Calculated properties

r2SCAN+rVV10 gives Ag3ZrI2Cl6 in C2/m a magnetic moment of 0.0 μB per atom.

HSE06 gives the magnesium nickel oxide MgNi2O3 in Immm (remark: not the ground state) a magnetic moment of 0.7 μB per atom.

HSE06+D3 gives BaZnTe2O7 in Ama2 a magnetic moment of 0.0 μB per atom.

r2SCAN predicts that the yttrium palladium antimonide YPdSb in P63mc has a magnetic moment of 0.0 μB per atom.

r2SCAN+U predicts that double perovskite La2NiIrO6 has a magnetic moment of 0.1 μB per atom.

r2SCAN+U gives the silver copper nickel fluoride Ag2CuNiF6 in P21/c a magnetic moment of 0.0 μB per atom.

r2SCAN gives the zirconium iron silicide Zr6Fe16Si7 in I4/mmm a magnetic moment of 0.0 μB per atom.

r2SCAN predicts that BaRh2SiS6 in P1 has a magnetic moment of 0.0 μB per atom.

r2SCAN+rVV10 gives CsAgUSe3 in Cmcm a magnetic moment of 0.3 μB per atom.

PBE0-1/3 gives H4NiO2F2 in C2/m a magnetic moment of 0.2 μB per atom.

r2SCAN predicts that the cerium yttrium neptunium oxide CeY2NpO8 in Pmmm has a magnetic moment of 0.1 μB per atom.

r2SCAN+rVV10 predicts that GeVSe4 in P2/m has a magnetic moment of 0.0 μB per atom.